Computed values

We ran r²SCAN on KLaO2 (P63/mmc, hexagonal) and found that its energy above hull is 9 meV/atom, its cohesive energy is 5.47 eV/atom and its density is 4.67 g/cm³. Experiment gives KLaO2 (α-NaFeO2 type, R-3m) a density of 4.68 g/cm³ (powder, directly measured, not X-ray density).